{"formula": "Ni6Si2P", "sg": "#189", "xc": "r²SCAN", "shear modulus [GPa]": 67.8, "Young's modulus [GPa]": 184, "Poisson ratio": 0.36, "density [g/cm³]": 7.45, "hydrostatic bulk modulus [GPa]": 207, "universal anisotropy index": 3.3}
{"formula": "Cu6ZnGa", "sg": "#187", "xc": "r²SCAN", "shear modulus [GPa]": 51.0, "Young's modulus [GPa]": 137, "Poisson ratio": 0.35, "density [g/cm³]": 8.93, "hydrostatic bulk modulus [GPa]": 150, "universal anisotropy index": 0.39}
{"formula": "Zr6RhGa2", "sg": "#189", "xc": "r²SCAN", "shear modulus [GPa]": 54, "Young's modulus [GPa]": 141}
{"formula": "Sc6Rh5Ge", "sg": "#71", "xc": "r²SCAN", "shear modulus [GPa]": 50.8, "Young's modulus [GPa]": 136, "Poisson ratio": 0.34, "density [g/cm³]": 7.00, "hydrostatic bulk modulus [GPa]": 137, "universal anisotropy index": 0.04}
{"formula": "Ni2InSbO6", "sg": "#146", "xc": "r²SCAN+U", "shear modulus [GPa]": 84, "Young's modulus [GPa]": 218}
{"formula": "BaAg2TiS4", "sg": "I222", "xc": "r²SCAN", "shear modulus [GPa]": 14.7, "Young's modulus [GPa]": 39.3, "Poisson ratio": 0.34, "density [g/cm³]": 4.54, "hydrostatic bulk modulus [GPa]": 39.7, "universal anisotropy index": 0.43}
{"formula": "Nd9Pt26B10", "sg": "#139", "xc": "r²SCAN", "shear modulus [GPa]": 62, "Young's modulus [GPa]": 166}
{"formula": "Mn3IrC", "sg": "#221", "xc": "r²SCAN", "shear modulus [GPa]": 105, "Young's modulus [GPa]": 259}